Calculations on CrPS (P213) with r2SCAN yield a zz component of the Cr electric-field-gradient tensor in its principal axis system of -0.24 ×10²¹ V/m², an asymmetry parameter of the electric field gradient at Cr of 0.00, a Cr quadrupolar coupling magnitude of 0.867 MHz, a highest ν_NQR(Cr) of 0.434 MHz, a zz component of the P electric-field-gradient tensor in its principal axis system of 13.8 ×10²¹ V/m² and an asymmetry parameter of the electric field gradient at P of 0.00.

With vdW-DF3-opt2, we obtain for NbRu5Al4 (P4/mmm) (remark: doubtful: it includes the strain energy of another functional's geometry) a formation energy from the elements of -0.60 eV atom⁻¹.

Calculations on monoclinic Ga2S3 (Cc) ([010] axis strained uniaxially by -1%) with HSE06 yield a lowest ω_opt(Γ) (< 0 if imaginary) of 72.80 cm-1.

With r2SCAN, we obtain for ScZn3P3 (P63/mmc) a zz component of the Sc electric-field-gradient tensor in its principal axis system of 0.90 ×10²¹ V/m², an asymmetry parameter of the electric field gradient at Sc of 0.00, a Sc quadrupolar coupling magnitude of 4.76 MHz and a highest ν_NQR(Sc) of 1.02 MHz.

With r2SCAN+U shifted to the HSE06 gap, we obtain for Pb2CrF6 (P-1) a refractive index at 589 nm for light polarized at 40° to a of 1.81, a principal index of refraction at λ = 589 nm with vibration direction 38° from c of 1.82 and a principal refractive index at 589 nm (51° from b) of 1.82.

With r2SCAN, we obtain for Ti4N (Cmmm) a free-carrier plasma frequency of 2.72 eV, a Fermi velocity v_F (rms) of 2.87 ×10⁵ m/s, a ρλ of 19.8 ×10⁻¹⁶ Ω m², a lowest free-carrier plasma energy of 2.21 eV, a maximum plasma frequency of 3.45 eV and a ρ_0λ along the best axis of 12.4 ×10⁻¹⁶ Ω m².

Calculations on Cu8Au (I4/mmm) with r2SCAN yield a formation energy from the elements of -0.01 eV atom⁻¹.

With r2SCAN+U, we obtain for Y2NiB4O10 (P21/c) a bulk-to-shear modulus ratio of 1.66, a longitudinal speed of sound of 8.88 km s⁻¹, a transverse wave speed c_T of 5.13 km s⁻¹, a mean sound speed of 5.70 km s⁻¹, a Debye temperature T_D of 815 K and a κ_ph,min of 2.5 W/m·K.

Calculations on PbFe2F8 (I-42m) with r2SCAN+U yield a volume per atom of 13.5 Å3/atom.

With r2SCAN+U, we obtain for BaSr7MnTi7O24 (R3m) an average Ba vibrational frequency ω_av of 131 cm-1, an average Sr vibrational frequency ω_av of 125 cm-1, an average Mn vibrational frequency ω_av of 322 cm-1, an average Ti vibrational frequency ω_av of 303 cm-1 and an average O vibrational frequency ω_av of 390 cm-1.

Calculations on Fe2Pt8Au (C2/m) with r2SCAN yield a N(E_F) of 0.67 per eV per atom.

With GW (G0W0@HSE06), we obtain for PbCdO3 (Pnma) a quasiparticle weight at the valence band maximum of 0.75, a QP renormalization factor Z_CBM of 0.80, a calculated E_g (with SOC) of 1.14 eV and a calculated direct gap E_g,dir with spin-orbit coupling included of 1.14 eV.

With r2SCAN+rVV10, we obtain for the (110) face of V2MoRu (Fm-3m) a surface energy of 3.38 J/m².

With HSE06, we obtain for a substitutional Cl impurity at the O site in BaNb2O6 (Pbam) (4h site at (0.2, 0.54, 0.5)) (remark: further charges may be stable) a (1+/0) thermodynamic transition level above the valence band edge of 3.66 eV and a (1+/0) thermodynamic transition level below the conduction band edge of 0.41 eV.

With r2SCAN+rVV10, we obtain for Sr3LaSb3 (Cc) a single-crystal elastic constant C44 of 34.7 GPa, a single-crystal elastic constant C55 of 21.5 GPa, a single-crystal elastic constant C66 of 21.6 GPa, a single-crystal elastic constant C15 of -0.6 GPa, a single-crystal elastic constant C25 of 0.2 GPa and a single-crystal elastic constant C35 of -0.3 GPa.

Calculations on Ag2ZnAlS4 (I-4) with r2SCAN yield a number of 4d electrons per silver atom in filled states of 9.7, an E_F-referenced center of mass of the occupied Ag 4d partial DOS of -3.16 eV, a number of 3d electrons per zinc atom in filled states of 10, an E_F-referenced center of mass of the occupied Zn 3d partial DOS of -6.35 eV, a number of 3p electrons per aluminum atom in filled states of 1.6 and a number of 3p electrons per sulfur atom in filled states of 4.9.

Calculations on the (101) face of Sr3In2O6 (I4/mmm) (terminated by InO over O) with r2SCAN yield an energy of the lowest unoccupied surface state below the CBM of 0.14 eV and a mean tensile surface stress (τ_11 + τ_22)/2 of 1.0 N/m.

With r2SCAN+SOC, we obtain for BaCuSn (Imm2) a calculated bandgap of 0.00 eV.

Calculations on MgZrN2 (R-3m) (evaluated at temperature T = 300 K) with r2SCAN yield a median mean free path of heat carriers of 33 nm, a v_median of heat-carrying phonons of 4.7 km s⁻¹ and a median heat-carrier lifetime of 6.2 ps.

In the lab, Cu2CdGeSe4 (I-42m) shows a density of 5.45 g/cm³ (α, stannite type). Calculations on stannite Cu2CdGeSe4 with r2SCAN+rVV10 yield a density ρ of 5.73 g/cm3, an energy relative to competing phases of 2 meV/atom and a cohesive energy E_c of 3.46 eV atom⁻¹.

Calculations on substitutional C in type-II clathrate Ge (Fd-3m) (Wyckoff position 8a at (0.12, 0.12, 0.12), chemical potentials most favourable to the defect) with r2SCAN with HSE06 band edges yield an E_f(q = 0, E_F = E_VBM) of 2.04 eV.

Calculations on RhPS4 (P-1) with r2SCAN+SOC (remark: The undoped crystal's own electrons and holes change the coefficient by 10 μV/K or more up to 10¹⁸ per cm³ at 900 K, and the second set's often at heavier doping and lower temperature too. Those values hang on the gap, and on giving electrons and holes the same relaxation time. r2SCAN usually makes a gap too narrow. HSE06 gives these bands a gap of 2.11 eV) yield an undoped Seebeck coefficient α at 900 K (scattering rate ∝ DOS) of -149 μV/K.

Calculations on ScAlO3 (R3c) with derived from r2SCAN and from AFQMC on cohesion (with the RPA's size correction) yield a cohesive energy per unit volume (AFQMC) of 0.688 eV/Å³.

Calculations on Ni4Ta2O9 (Pbcn) with r2SCAN+U yield an incompressibility of 184 GPa.